Simulation summary

## CaLa2Zn (space group P4/mmm)
DFT (r2SCAN) results
cell volume V: 136.0 Å³
number of formula units Z: 1

## Rh2CoBi (space group I4/mmm)
DFT (r2SCAN) results
cell volume V (8 atoms): 124.3 Å³

## SiGe (space group R3m, no. 160)
DFT (LDA) results
cell volume V (hexagonal axes): 624.7 Å³
number of formula units Z: 15

## ZnAl2SiAs4 (space group I-42m)
hybrid DFT (HSE06) results
cell volume V (16 atoms): 356.8 Å³

## cobalt aluminum oxide Co2AlO4 (space group Imma, no. 74)
SevenNet-0 (machine-learned potential) results
remark: not the ground state
cell volume V (28 atoms): 285.4 Å³

## vanadium palladium antimonide V3PdSb3 (space group P21/c, no. 14)
r2SCAN+rVV10 results
cell volume V: 1081 Å³
number of atoms in the cell: 56

## AlB2-type NbB2 (space group P6/mmm, no. 191)
vdW-DF3-opt2 results
cell volume V (Z = 1): 27.63 Å³

## SbTlSe2 (space group R-3m, no. 166)
PET-OMat-S (machine-learned potential) results
cell volume V (hexagonal axes, 12 atoms): 352.2 Å³

## rubidium lithium cadmium selenide RbLiCdSe2 (space group I-4m2, no. 119)
DFT (PBEsol) results
cell volume V (Z = 2): 260.7 Å³

## strontium ruthenium tantalum oxide Sr2RuTaO6 (space group P4/mmm, no. 123)
SevenNet-l3i5 (machine-learned potential) results
cell volume V: 131.0 Å³
number of formula units Z: 1
volume per atom: 13.10 Å³

## orthorhombic AgInSe2
hybrid DFT (HSE06) results
cell volume V (Z = 4): 452.9 Å³
volume per atom: 28.30 Å³

## lanthanum molybdenum nitride LaMoN3 (space group Ama2, no. 40)
SCAN+rVV10 results
cell volume V: 321.7 Å³
number of formula units Z: 4

## erbium cobalt gallium sulfide Er3CoGaS7 (space group P63, no. 173)
DFT (PBE) results
cell volume V (Z = 2): 476.4 Å³
volume per atom: 19.85 Å³

## copper indium gallium sulfide Cu2InGaS4 (space group I-4, no. 82)
DFT (r2SCAN) results
cell volume V: 318.0 Å³
number of atoms in the cell: 16

## cesium barium zinc fluoride Cs2BaZn3F12 (space group R-3m, no. 166)
DFT (r2SCAN) results
cell volume V (hexagonal axes, Z = 3): 884.0 Å³

## Ca2La2O2S3 (space group C2/m)
DFT (LDA) results
cell volume V: 397.7 Å³
number of formula units Z: 2

## AlSbO4 (space group Pnc2, no. 30)
DFT (PBE) results
cell volume V (Z = 2): 125.4 Å³

## Ru5Pt2Ni intermetallic (space group R-3m, no. 166)
MACE-MPA-0 (machine-learned potential) results
cell volume V (hexagonal axes, 24 atoms): 344.6 Å³

## KWSbO6 (space group C2, no. 5)
DFT (r2SCAN) results
cell volume V: 495.7 Å³
number of atoms in the cell: 36
volume per atom: 13.77 Å³

## Rb2N2F (space group C2/m)
optPBE-vdW results
cell volume V: 222.3 Å³
number of atoms in the cell: 10

## CaY2OTe3 (space group Imm2, no. 44)
r2SCAN+rVV10 results
cell volume V: 443.5 Å³
number of atoms in the cell: 14

## Na4AlNH4 (space group P3m1, no. 156)
r2SCAN+rVV10 results
cell volume V: 121.0 Å³
number of atoms in the cell: 10

## BaMgTe2 (space group R-3m)
DFT (LDA) results
cell volume V (hexagonal axes, 12 atoms): 391.2 Å³

## titanium tin tantalum sulfide TiSnTaS6 (space group P3m1, no. 156)
HSE06+D3(BJ) results
cell volume V (9 atoms): 172.9 Å³